DFT results

trigonal GaO6TeY in P-31c / r2SCAN / elastic constant C11 302 GPa / elastic constant C12 134 GPa / elastic constant C13 103 GPa / elastic constant C33 204 GPa / elastic constant C44 86.1 GPa / elastic constant C15 26.9 GPa
rhombohedral Al3Cs2F12K in R-3m / r2SCAN (remark: elastically unstable) / density 3.77 g/cm3
cubic Cd4La6Pd13 in Im-3m / r2SCAN / average Bader charge of La 1.49 e / average Bader charge of Pd -0.70 e / average Bader charge of Cd 0.04 e
tetragonal AlGa4InNi6 in I4/mmm / PBEsol+DMFT / max. long-lived d moment (PM state) 0.033 Bohr magnetons / instantaneous d-shell moment (maximum over sites) 0.961 Bohr magnetons / effective mass enhancement 1.198
tetragonal Al3Pt4Zn in I4/mmm / r2SCAN / width of the photon-energy range with hyperbolic dispersion 0.00 eV / mean imaginary part of the interband dielectric function from 800 to 2500 nm 14
monoclinic AlLaTe2 in Pm, [001] axis strained uniaxially by -1.2% / PET-OMat-S (machine-learned potential) / lowest zone-center optical phonon frequency (negative if imaginary) 72.72 cm⁻¹
monoclinic Cl8NpTl2Y in P2/m / r2SCAN+U / distance between the nearest yttrium and chlorine atoms 2.58 angstrom / distance between the nearest neptunium and chlorine atoms 2.71 angstrom / distance between the nearest thallium and chlorine atoms 3.13 angstrom
zinc-blende InP in F-43m, Cd on In's site next to Sn on In's site / r2SCAN / pairing energy for Cd_In⁻ + Sn_In⁺ -> (Cd_In-Sn_In)⁰ (positive if bound) 0.30 eV
Ru2RhAgAl6 in Amm2 / HISS / calculated band gap E_g 0.00 eV
orthorhombic PtSiTm in Pnma / r2SCAN / formation energy -1.32 eV/atom
ScHfIn2 in P4/mmm / r2SCAN / bulk modulus B_0 88 GPa
B2 AgCd / PBEsol / density of states within about 0.2 eV of the Fermi energy 0.254 states/eV per atom / ⟨v_F⟩ 15.13 10⁵ m/s